Calculations on Ra2H2Po (I4/mmm) with r²SCAN+rVV10 yield a formation enthalpy of -1.06 eV per atom.
With DFT-PBEsol, we obtain for NiFe3 (Pmmm) (remark: doubtful) a formation enthalpy of 0.04 eV per atom.
Calculations on diyttrium carbide (P-3m1, no. 164) with hybrid DFT (HSE06) (remark: doubtful: it includes the strain energy of another functional's geometry) yield a formation enthalpy of -0.39 eV per atom.
Calculations on zinc blende aluminium phosphide with r²SCANh yield a formation enthalpy of -0.77 eV per atom. In the lab, it shows a formation enthalpy of -164.4 kJ/mol (cubic, 298 K).